Calculated properties

| Compound | Space group | System | Functional | Result |
|---|---|---|---|---|
| hexagonal MnPtGa | P6_3/mmc, No. 194 | - | r²SCAN | D(E) averaged from about 0.2 eV below to about 0.2 eV above E_F 0.306 states/eV per atom; spin polarisation in the vicinity of the Fermi level -1.46 %; maximum site-projected spin moment 4.117 μB |
| Ni2C | P4_2/mnm, No. 136 | - | GGA-PBEsol | D(E) averaged from about 0.2 eV below to about 0.2 eV above E_F 0.365 states/eV per atom |
| Y2Sc2Ge2N | I4/mmm, No. 139 | (100) facet, 8.5 Å slab | HSE06 | D(E) averaged from about 0.2 eV below to about 0.2 eV above E_F 0.410 states/eV per atom |
| TiCu2Ge | P4/mmm, No. 123 | - | GGA-PBEsol | D(E) averaged from about 0.2 eV below to about 0.2 eV above E_F 0.625 states/eV per atom; mean carrier speed at the Fermi energy 3.471 10⁵ m/s; isotropic shear modulus μ (Hill approximation) 64.31 GPa; Young's modulus (Voigt–Reuss–Hill average) 168.6 GPa; elastic constant C11 213.8 GPa; elastic constant C12 139.0 GPa |
| BaMn2Sn2 | I4/mmm, No. 139 | - | GGA-PBEsol | D(E) averaged from about 0.2 eV below to about 0.2 eV above E_F 0.407 states/eV per atom; maximum site-projected spin moment 3.601 μB |
| Mo2V2C3 | R3m | at 12 GPa | r²SCAN | D(E) averaged from about 0.2 eV below to about 0.2 eV above E_F 0.551 states/eV per atom |
| Ta2Al | I4/mmm, No. 139 | - | LDA | D(E) averaged from about 0.2 eV below to about 0.2 eV above E_F 0.985 states/eV per atom; mean carrier speed at the Fermi energy 3.046 10⁵ m/s |
| Y2C electride | R-3m | +3% shear strain between [11-20] and [1-100] | r²SCAN | D(E) averaged from about 0.2 eV below to about 0.2 eV above E_F 0.763 states/eV per atom; mean carrier speed at the Fermi energy 2.329 10⁵ m/s; E(ε) − E(0) 3.344 meV atom⁻¹; shearing stress (τ) 1.550 GPa |
| Mg4HfAg | P4/mmm, No. 123 | - | HSE06 | D(E) averaged from about 0.2 eV below to about 0.2 eV above E_F 0.485 states/eV per atom |
| Y3PtLi2 | P-3m1, No. 164 | - | LAK | D(E) averaged from about 0.2 eV below to about 0.2 eV above E_F 0.551 states/eV per atom |
| Sc3In2Al | P4/mmm, No. 123 | - | GGA-PBEsol | D(E) averaged from about 0.2 eV below to about 0.2 eV above E_F 0.861 states/eV per atom; ħω_p (directional average) 3.497 eV; ω_p (basal plane) 3.689 eV; product of resistivity and electron mean free path, averaged over directions 15.54 10⁻¹⁶ Ω m²; ρ_0λ within the basal plane 14.22 10⁻¹⁶ Ω m²; out-of-plane (c-axis) ρλ product 19.12 10⁻¹⁶ Ω m² |
| Mo5Ag2 | C2/m, No. 12 | same cell size and shape as Mo5Cu2 | HSE06 | D(E) averaged from about 0.2 eV below to about 0.2 eV above E_F 0.494 states/eV per atom |